K₃HSe₂O₈ in #15, (201̄) surface, terminated by half a layer of H, with O beneath; r²SCAN; occupied surface-state level above the bulk VBM: 0.64 eV; average surface stress (f_xx + f_yy)/2 (positive in tension): 0.3 N/m
In2O3 in Pbca, (010) surface, ending in O over O and O; r²SCAN; occupied surface-state level above the bulk VBM: 0.77 eV; average surface stress (f_xx + f_yy)/2 (positive in tension): 2.3 N/m
ZrSi₂O₆ in #15, (111̄) surface, O-terminated, with Si beneath; r²SCAN; occupied surface-state level above the bulk VBM: 0.65 eV; average surface stress (f_xx + f_yy)/2 (positive in tension): -0.5 N/m
In₂TeSe₄ in #87, (101) surface, Se-terminated, with In beneath; r2SCAN+rVV10; occupied surface-state level above the bulk VBM: 0.13 eV; average surface stress (f_xx + f_yy)/2 (positive in tension): -0.3 N/m
Ba3Zr2O7 in I4/mmm, (100) surface, ending in Ba3Zr2O7 over Ba3Zr2O7; r²SCAN; occupied surface-state level above the bulk VBM: 0.62 eV; average surface stress (f_xx + f_yy)/2 (positive in tension): 1.5 N/m
thortveitite-type Sc₂Ge₂O₇, (110) surface, terminated by 2 O, with Sc beneath; r²SCAN; occupied surface-state level above the bulk VBM: 0.41 eV; average surface stress (f_xx + f_yy)/2 (positive in tension): 1.9 N/m
AuSbTe in #15, (001) surface, Te-terminated, with Au beneath; r2SCAN+rVV10; occupied surface-state level above the bulk VBM: 0.15 eV; average surface stress (f_xx + f_yy)/2 (positive in tension): 0.7 N/m
LaNiSb in F-43m, (110) surface, ending in LaNiSb over LaNiSb; r²SCAN; occupied surface-state level above the bulk VBM: 0.14 eV; onset of empty surface states below the bulk CB edge: 0.11 eV; average surface stress (f_xx + f_yy)/2 (positive in tension): 1.3 N/m
Na₃La₉O₃(BO₃)₈ in #189, (101̄0) surface, terminated by half a layer of O, with 2 La beneath; r²SCAN; occupied surface-state level above the bulk VBM: 0.34 eV; onset of empty surface states below the bulk CB edge: 0.40 eV; average surface stress (f_xx + f_yy)/2 (positive in tension): -0.7 N/m
BaRuO₄ in #14, (010) surface, terminated by half a layer of O, with O, BaRuO, O, O, BaRuO, O, 2 O and O beneath; r²SCAN; occupied surface-state level above the bulk VBM: 0.15 eV; average surface stress (f_xx + f_yy)/2 (positive in tension): 0.6 N/m
Ca₅Al₂Si₃O₁₄ in #15, (101̄) surface, Si-terminated, with CaO beneath; r²SCAN; occupied surface-state level above the bulk VBM: 0.47 eV; onset of empty surface states below the bulk CB edge: 0.75 eV; average surface stress (f_xx + f_yy)/2 (positive in tension): 0.3 N/m
Ca4Nb2O9 in P21/c, (10-3) surface, ending in O over CaNb2O4; r²SCAN; occupied surface-state level above the bulk VBM: 0.17 eV; average surface stress (f_xx + f_yy)/2 (positive in tension): 0.1 N/m
Rb₇Au₅O₂ in #71, (100) surface, Rb₇Au₅O₂-terminated, with Rb₇Au₅O₂ beneath; r²SCAN; occupied surface-state level above the bulk VBM: 0.17 eV; average surface stress (f_xx + f_yy)/2 (positive in tension): 0.2 N/m
Fe₂GeO₅ in #2, (010) surface, Fe₂O₄-terminated, with FeGe₂O₄ beneath; r2SCAN+U; occupied surface-state level above the bulk VBM: 0.11 eV; average surface stress (f_xx + f_yy)/2 (positive in tension): -1.1 N/m